Simulation summary

Cl8 La1 Sn2 Tl1 [P-1, #2] | r²SCAN+rVV10 | cell volume 374.4 Å³ | number of formula units Z 1
Cd1 S2 Se1 Te1 Zn3 [Cm, #8] | r2SCAN | cell volume 765.5 Å³ | number of formula units Z 4
AuInBi [C2/m] | HSEsol | cell volume 305.5 Å³ | number of formula units Z 4
O6 Sn1 Sr2 Zr1 [P2<sub>1</sub>/c, #14] | r²SCAN+D3(BJ)-ATM | cell volume 269.8 Å³ | number of formula units Z 2
sodium metavanadate (NaVO<sub>3</sub>) [P4mm, #99] | r²SCAN+rVV10 | cell volume 56.40 Å³ | number of formula units Z 1
Ba5 H2 O6 [P-3m1, #164] | HSE06+D3 | cell volume 238.9 Å³ | number of formula units Z 1
Co5 Ga2 Mn1 [I4/mmm, #139] | r2SCAN | cell volume 185.9 Å³ | number of atoms in the cell 16
Bi1 Ge1 Sb1 Te4 [R3m, #160] | rVV10 | cell volume (hexagonal axes) 701.8 Å³ | number of formula units Z 3
Ag1 Cu1 Sn2 [P-3m1, #164] | WC | cell volume 81.69 Å³ | number of atoms in the cell 4 | volume per atom 20.42 Å³
F6 Li2 Na1 V1 [P2<sub>1</sub>/c, #14] | PBE+U | cell volume (Z = 2) 233.0 Å³
matlockite-type CaFCl | r2SCAN | cell volume (6 atoms) 102.8 Å³
Cs2 F4 O2 Re1 [C2/m, #12] | r2SCAN | cell volume (Z = 2) 341.1 Å³
In1 N2 Sc1 [P4/mmm, #123] | SevenNet-l3i5 (machine-learned potential) | cell volume (4 atoms) 49.21 Å³
Al1 Cu1 Se4 Zn2 [Pm, #6] | PBEsol | cell volume 175.7 Å³ | number of formula units Z 1
Ge2 N2 O1 [C2/c, #15] | r2SCAN | cell volume 294.0 Å³ | number of atoms in the cell 20
Ru5 Sc4 W1 [P4/m, #83] | r2SCAN | cell volume (Z = 1) 160.1 Å³